Calculated properties

compound; space group; case; experiment; method; result
triclinic Cl1 F2 Pd1; P1; -; -; HSE06 hybrid DFT; calculated direct gap E_g^dir 1.64 eV
triclinic O9 P3 Rh1; P-1; -; -; HSE06 hybrid DFT; "calculated direct gap E_g^dir 4.16 eV; calculated band gap with SOC 4.10 eV"
chalcopyrite AgAlTe2; -; r2SCAN+rVV10 optimized structure; band gap 2.27 eV; HSE06 with spin-orbit coupling; calculated direct gap E_g^dir 1.92 eV
TiV3O8; Cc; -; -; HSE06 hybrid DFT; calculated direct gap E_g^dir 2.31 eV
monoclinic Br6 Cd1 Mn2; C2/m; -; -; r2SCAN+U+rVV10; calculated direct gap E_g^dir 3.39 eV
orthorhombic K3 O4 Ta1; Fmm2; -; -; HSE06 hybrid DFT; "calculated direct gap E_g^dir 5.71 eV; calculated band gap with SOC 5.59 eV; calculated min. direct gap (incl. SOC) 5.71 eV"
trigonal Al1 Ga1 S2 Se1; P-3m1; -; -; HSE06 hybrid DFT; calculated direct gap E_g^dir 2.96 eV
monoclinic Ba1 O6 V1 W1; C2; -; -; r2SCAN+U; "calculated direct gap E_g^dir 1.38 eV; calculated band gap with SOC 1.25 eV"